DFT results

compound; symmetry; functional; Cv(50 K) [J/(mol K)]; Cv(100 K) [J/(mol K)]; Cv(200 K) [J/(mol K)]; Cv(298 K) [J/(mol K)]; Cv(600 K) [J/(mol K)]; Cv(1000 K) [J/(mol K)]
Sr2BiInO6; P21/c; DFT (r2SCAN); 43; 106; 177; 208; 237; 245